Simulation summary

Task: estimate the r2SCAN+rVV10 result for Tl4HoEr3S8 (R-3m, No. 166) (remark: 4f levels left out).
Answer: energy above the ground-state hull 0.0 meV atom⁻¹, mass per unit volume 7.17 g/cm3 and formation energy E_f calculated with spin–orbit coupling (SOC) -1.704 eV/atom

Task: estimate the DFT (r2SCAN) result for LaRhH6 (R-3m, No. 166).
Answer: mean atomic volume 9.2 A^3/atom

Task: estimate the r2SCAN+rVV10 result for Sr2MgBiSb (Cmc21, No. 36) (300 K).
Answer: κL along a 2.0 W m-1 K-1, κ_lat (b axis) 1.2 W m-1 K-1 and lattice thermal conductivity along the c axis 1.4 W m-1 K-1

Q: What does hybrid DFT (HSE06) give for Ba2LaGaSe5 (Cmc21, No. 36)?
A: The theoretical minimum direct band gap is 1.76 eV and the theoretical band-gap energy (incl. SOC) is 1.67 eV.

Q: What does r2SCAN+U give for Ca3MgMnO6 (R-3c, No. 167)?
A: The incompressibility is 133 GPa.

Task: estimate the r2SCAN + SOC result for holes in WMo2S6 (P3m1, No. 156) (remark: The undoped crystal's own electrons and holes change the coefficient by 10 μV/K or more up to 10¹⁸ per cm³ at 900 K, and the second set's often at heavier doping and lower temperature too. Those values hang on the gap, and on giving electrons and holes the same relaxation time. r2SCAN usually makes a gap too narrow. HSE06 gives these bands a gap of 1.45 eV).
Answer: Seebeck coefficient S at T = 600 K and doping concentration 1e+18 cm⁻³ 547 μV K⁻¹, Seebeck coefficient S at T = 600 K and doping concentration 1e+19 cm⁻³ 350 μV K⁻¹, Seebeck coefficient S at T = 600 K and doping concentration 1e+20 cm⁻³ 167 μV K⁻¹ and Seebeck coefficient S at T = 600 K and doping concentration 1e+21 cm⁻³ 55 μV K⁻¹

Task: estimate the DFT (r2SCAN) result for neutral V_Ni in Sc4Pd2NiZn (R-3m, No. 166) (relative to the pure elements, supercell of 32 atoms).
Answer: defect formation enthalpy ΔHf 1.23 eV

Q: What does DFT (PBEsol) give for GeSi7 (P3m1) (remark: without LO-TO splitting)?
A: The maximum zone-center phonon frequency (no LO-TO splitting) is 497 cm⁻¹.

Task: estimate the DFT (r2SCAN) result for Hg2OsF8 (P-1).
Answer: size of the spin moment per osmium atom with spin-orbit interaction included 0.96 μ_B

Task: estimate the r2SCAN+rVV10 result for PbIn4Te3 (I4/mcm).
Answer: mass per unit volume 7.13 g/cm3, formation energy ΔEcp relative to the most competing phases 71 meV atom⁻¹, cohesive energy per atom 2.92 eV/atom and total DOS at the Fermi energy 0.06 per eV per atom

Q: What does DFT (r2SCAN) give for ordered BeTe0.6Se0.4 (I-4m2, No. 119)?
A: The energy offset between the first and second valence bands is 0.00 eV.

Q: What does hybrid DFT (HSE06) give for K2MnU3O12 (R-3m, No. 166)?
A: The size of the largest magnetic moment inside any manganese atomic sphere is 2.60 μ_B.